DFT results

compound; space group; functional; unit cell volume [Å³]; number of formula units Z; volume per atom [Å³]
Ge2BiIn3S8; C222; PET-OMat-S (machine-learned potential); 639.0; 2; 22.82